Computed values

| Compound | Symmetry | Theory | Result |
|---|---|---|---|
| vanadium technetium boride V₃TcB₄ | Pmm2, #25 | r²SCAN | unit cell volume 73.20 Å³; number of atoms in the cell 8 |
| lead zirconium oxide PbZrO₃ | R-3c, #167 | GGA-PBEsol | unit cell volume (hexagonal axes) 416.4 Å³; number of formula units Z 6; volume per atom 13.88 Å³ |
| BN | P-6m2, #187 | rVV10 | unit cell volume (Z = 2) 36.34 Å³; volume per atom 9.086 Å³ |
| magnesium aluminum oxide MgAl₂O₄ | Imma, #74 | r²SCAN | unit cell volume 259.6 Å³; number of atoms in the cell 28; volume per atom 9.273 Å³ |
| intermetallic Ta₄Ni₃ | P6/mmm, #191 | vdW-DF3-opt1 | unit cell volume 100.7 Å³; number of atoms in the cell 7 |
| HgTe | F-43m | LDA | unit cell volume 265.7 Å³; number of atoms in the cell 8 |
| TiSnNbS6 | P3m1 | PBE+D3(BJ) | unit cell volume 176.7 Å³; number of formula units Z 1; volume per atom 19.64 Å³ |
| Sr4Co5As5 | Cmcm | GGA-PBE | unit cell volume 1138 Å³; number of atoms in the cell 56 |
| rhombohedral perovskite KNbO₃ | - | GGA-PBEsol | unit cell volume (hexagonal axes, Z = 3) 191.8 Å³ |
| SrCuSF | P4/nmm, #129 | HSEsol | unit cell volume 130.7 Å³; number of formula units Z 2 |
| yttrium copper silicide Y₂CuSi₃ | Fmmm, #69 | r²SCAN | unit cell volume (Z = 8) 896.2 Å³ |
| intermetallic TaMo₃ | Fm-3m, #225 | PET-OMAD-S (machine-learned potential) | unit cell volume 252.8 Å³; number of atoms in the cell 16 |
| lithium silver oxide LiAgO | F-43m, #216 | GGA-PBEsol | unit cell volume 149.6 Å³; number of formula units Z 4; volume per atom 12.46 Å³ |
| ZrCoZn | P-62m | MACE-MPA-0 (machine-learned potential) | unit cell volume 140.6 Å³; number of atoms in the cell 9 |
| B1 TiC | - | AM05 | unit cell volume 78.88 Å³; number of formula units Z 4 |
| Li2O | Fm-3m | GGA-PBE | unit cell volume (12 atoms) 99.03 Å³ |